Compound, Space group, Method, "Computed bandgap with any SOC correction, minus the depth of the hole polaron level [eV]"
dinitrogen tetraoxide, "Im-3, #204", "derived from HSE06, and from the study of self-trapping (r2SCAN+rVV10, with the carrier's self-interaction removed), with any spin-orbit correction", 2.44
Ga1 Mg2 N4 P1, "Pc, #7", "derived from HSE06, and from the study of self-trapping (r2SCAN, with the carrier's self-interaction removed), with any spin-orbit correction", 4.14
Al4 B1 F1 Ga1 H1 Na8 O26 Si6, "P1, #1", "derived from HSE06, and from the study of self-trapping (r2SCAN, with the carrier's self-interaction removed), with any spin-orbit correction", 1.52